When MnP-type PdSi is calculated with r2SCAN, harmonic, the upper-to-lower edge frequency ratio of the lowest phonon band gap (r2SCAN, 1 if no gap) is 1.19, the zero-point energy (ZPE) calculated with r2SCAN is 38.7 meV per atom and the r2SCAN vibrational entropy at 298 K is 57.6 J/(mol K). When V2C (space group P-3m1) is calculated with r2SCAN, harmonic, the upper-to-lower edge frequency ratio of the lowest phonon band gap (r2SCAN, 1 if no gap) is 1.58, the zero-point energy (ZPE) calculated with r2SCAN is 75.4 meV per atom and the r2SCAN vibrational entropy at 298 K is 46.5 J/(mol K). In the lab, V2C (phase not stated) shows a standard entropy of 59.83 J/(mol K) (298 K). We ran r2SCAN+rVV10, harmonic on Ag2 Ge1 Hg1 Se3 Te1 (space group Cm) and found that its upper-to-lower edge frequency ratio of the lowest phonon band gap (r2SCAN, 1 if no gap) is 1.1, its zero-point energy (ZPE) calculated with r2SCAN is 21.7 meV per atom and its r2SCAN vibrational entropy at 298 K is 379.2 J/(mol K). When the Mg-Ti-Al compound Mg₁₆TiAl₁₂ (space group I4̄3m) (element: Ti) is calculated with r2SCAN, harmonic, the upper-to-lower edge frequency ratio of the lowest phonon band gap (r2SCAN, 1 if no gap) is 1.06, the zero-point energy (ZPE) calculated with r2SCAN is 37.9 meV per atom, the r2SCAN vibrational entropy at 298 K is 818 J/(mol K), the average vibrational frequency of Ti (r2SCAN) is 120 1/cm, the ⟨F⟩_Ti (r²SCAN) is 45 N/m and the r2SCAN rms vibrational amplitude of Ti per Cartesian direction at 0 K is 0.0588 Å.